Simulation summary

According to SevenNet-l3i5+D3(BJ) (machine-learned potential), tetragonal BaCdAsF (space group P4/nmm) has a unit cell volume (8 atoms) of 185.9 Å³ and a volume per atom of 23.24 Å³.
At the r2SCAN+U level, LaMnF6 (space group P21/c) shows a unit cell volume (Z = 8) of 865.3 Å³.
At the PBEsol level, monoclinic Sc2Au2Cd3 (space group C2/m) (remark: doubtful: it relaxed to a cell whose proportions differ from the given one's by over 8%) shows a unit cell volume of 279.5 Å³ and a number of atoms in the cell of 14.
According to r2SCAN+rVV10, CuZn2InSe4 (space group I-42m) has a unit cell volume (16 atoms) of 373.3 Å³.
According to r2SCAN+SOC, rhombohedral InBSb2 (space group R3m) has a cell volume (hexagonal axes) of 602.3 Å³ and a number of atoms in the cell of 24.
At the rev-vdW-DF2 level, monoclinic PbGa2GeTe2 (space group C2/m) shows a volume of the conventional unit cell (24 atoms) of 753.4 Å³.
At the PBEsol level, tetragonal Ba5Sb2OS (space group P4/mmm) shows a unit cell volume (9 atoms) of 316.7 Å³ and a volume per atom of 35.19 Å³.
According to r²SCAN, perovskite calcium zirconium sulfide has a conventional cell volume (Z = 4) of 445.0 Å³.
According to PBEsol, rock-salt SnTe (space group Fm-3m) has a unit cell volume (8 atoms) of 247.0 Å³.
According to r2SCAN-L, CrB-type PrNi has a unit cell volume of 182.1 Å³ and a number of atoms in the cell of 8.
At the r2SCAN+rVV10 level, triclinic C4H15B11Br6Pb (space group P-1) shows a conventional cell volume of 1001 Å³ and a number of atoms in the cell of 74.
At the r2SCAN+rVV10 level, trigonal Sn4As2Se (space group P-3m1) shows a volume of the unit cell of 527.5 Å³, a number of formula units Z of 3 and a volume per atom of 25.12 Å³.
According to r²SCAN, tetragonal KNa2CuO2 (space group I4mm) has a conventional cell volume (Z = 2) of 201.1 Å³ and a volume per atom of 16.76 Å³.
According to r2SCAN+rVV10, hexagonal ordered WTe1.5Se0.5 (space group P-6m2) has a volume of the unit cell of 291.8 Å³ and a number of atoms in the cell of 12.
According to r²SCAN, monoclinic ordered Hf0.5Ti1.5Rh3 (space group P21/m) has a conventional cell volume (20 atoms) of 298.4 Å³.
According to r²SCAN, tetragonal Ga2TaNbO8 (space group I-42d) has a volume of the conventional unit cell of 582.0 Å³, a number of formula units Z of 4 and a volume per atom of 12.13 Å³.
At the r2SCAN+D4 level, rhombohedral Sb (antimony) (space group R-3m) shows a conventional cell volume (hexagonal axes) of 87.01 Å³ and a number of atoms in the cell of 3.
At the PET-OMAD-S (machine-learned potential) level, Sc3LiIn3Si2 (space group P-62m) shows a unit cell volume of 169.1 Å³ and a number of formula units Z of 1.
At the r²SCAN level, monoclinic Ce2AuN2Br (space group P21/m) shows a cell volume V of 233.3 Å³ and a number of atoms in the cell of 12.
At the r²SCAN level, tetragonal ordered InSb0.5As0.5 (space group I-42d) shows a volume of the unit cell (16 atoms) of 507.3 Å³.
At the HSE06 level, orthorhombic Ir3Ga (space group Cmmm) shows a conventional cell volume (8 atoms) of 112.2 Å³.
At the PBE+U level, KCrF4 (space group Fd-3m) shows a cell volume (96 atoms) of 1280 Å³.
According to SevenNet-0 (machine-learned potential), rhombohedral Ti2CGe (space group R3m) has a unit cell volume (hexagonal axes, Z = 3) of 162.5 Å³.
According to r²SCAN, Na2Au2P2S6 (space group C2) has a cell volume V (Z = 2) of 545.5 Å³ and a volume per atom of 22.73 Å³.
At the PET-OMat-S (machine-learned potential) level, CoPd (space group P3m1) shows a unit cell volume (6 atoms) of 79.94 Å³.
According to PBEsol, monoclinic Nb2BiO6 (space group C2/m) has a volume of the unit cell of 254.5 Å³ and a number of atoms in the cell of 18.
At the r²SCAN level, orthorhombic NbTa2Ge2Si4 (space group Fmm2) shows a unit cell volume of 543.4 Å³ and a number of atoms in the cell of 36.
At the PBEsol level, rhombohedral Na4LiF5 (space group R-3m) shows a cell volume V (hexagonal axes) of 348.6 Å³, a number of formula units Z of 3 and a volume per atom of 11.62 Å³.
At the SG4 level, tetragonal Ca2LuPt7P3 (space group I-4m2) shows a unit cell volume (Z = 2) of 441.5 Å³.
At the MACE-MPA-0+D3(BJ) (machine-learned potential) level, 4H-tin(IV) sulfide shows a unit cell volume (Z = 2) of 133.1 Å³.
According to r²SCAN, B4P3As (space group I-42m) has a unit cell volume of 193.9 Å³ and a number of atoms in the cell of 16.
According to HSE06, orthorhombic Ga2PSb (space group Pmc21) has a volume of the conventional unit cell of 194.5 Å³ and a number of formula units Z of 2.